* F2MoO4Zr (Pmmm, #47): DFT-PBE volume of the unit cell (Z = 1) 128.9 Å³
* BaCaNbO6Ti (Pmmm, #47): DFT-PBEsol unit cell volume (10 atoms) 125.6 Å³, volume per atom 12.56 Å³
* Ir2MoSi2Zr (Pmn21, #31): DFT-PBEsol unit-cell volume (Z = 2) 177.4 Å³
* VI3 (P-1): r²SCAN+U+rVV10 cell volume V (8 atoms) 281.7 Å³
* AcMo2O8Rb (C2/m, #12): DFT (r2SCAN) unit cell volume (24 atoms) 426.2 Å³
* BeI4Rb2 (P21/m, #11): r²SCAN+rVV10 volume of the unit cell (14 atoms) 562.5 Å³
* O8Ta2Zn3 (C2/c, #15): DFT (r2SCAN) unit cell volume 638.0 Å³, number of atoms in the cell 52, volume per atom 12.27 Å³
* CsF6Tc (R-3m, #166): DFT-PBEsol unit cell volume (hexagonal axes, Z = 3) 444.6 Å³
* AgLuOSe (P4/nmm, #129): r²SCAN+rVV10 cell volume V (Z = 2) 139.1 Å³
* CaCdPb (P-62m, #189): PET-OMAD-S (machine-learned potential) conventional cell volume 242.4 Å³, number of formula units Z 3
* layered LiO2Rh: DFT-PBE unit cell volume (hexagonal axes, Z = 3) 118.1 Å³
* half-Heusler AuScSn: DFT (r2SCAN) volume of the unit cell 270.0 Å³, number of formula units Z 4